DFT results

DFT (r2SCAN) predicts that ScTi₂N in Cmmm has a magnetic moment of 0.00 μB/formula unit.
PBE+U gives PtV₂Nb₂O₉ in Cmc2₁ a net magnetic moment of 0.00 μB per formula unit.